First-principles data

Task: estimate the PBEsol result for CuCo in #51.
Answer: unit cell volume (Z = 2) 43.65 Å³